DFT results

r2SCAN with spin–orbit coupling gives electron carriers in ordered Cs0.5Li0.5F (C2/c, monoclinic) a thermopower S with 1e+18 carriers/cm³ at 900 K of -550 μV K⁻¹, a thermopower S with 1e+19 carriers/cm³ at 900 K of -354 μV K⁻¹ and a thermopower S with 1e+20 carriers/cm³ at 900 K of -170 μV K⁻¹.
r2SCAN with spin–orbit coupling gives electron carriers in La2MgSnO6 (P2_1/c, monoclinic) a thermopower S with 1e+18 carriers/cm³ at 900 K of -603 μV K⁻¹, a thermopower S with 1e+19 carriers/cm³ at 900 K of -405 μV K⁻¹, a thermopower S with 1e+20 carriers/cm³ at 900 K of -217 μV K⁻¹ and a thermopower S with 1e+21 carriers/cm³ at 900 K of -73 μV K⁻¹.
r2SCAN with spin–orbit coupling predicts that electrons in Ca2TiO4 (Pnma) has a thermopower S with 1e+18 carriers/cm³ at 900 K of -664 μV K⁻¹, a thermopower S with 1e+19 carriers/cm³ at 900 K of -466 μV K⁻¹, a thermopower S with 1e+20 carriers/cm³ at 900 K of -272 μV K⁻¹ and a thermopower S with 1e+21 carriers/cm³ at 900 K of -108 μV K⁻¹.
HSE06 with spin–orbit coupling predicts that electron carriers in antifluorite magnesium stannide (Fm-3m, cubic) has a thermopower S with 1e+18 carriers/cm³ at 900 K of -52 μV K⁻¹, a thermopower S with 1e+19 carriers/cm³ at 900 K of -70 μV K⁻¹, a thermopower S with 1e+20 carriers/cm³ at 900 K of -166 μV K⁻¹ and a thermopower S with 1e+21 carriers/cm³ at 900 K of -106 μV K⁻¹.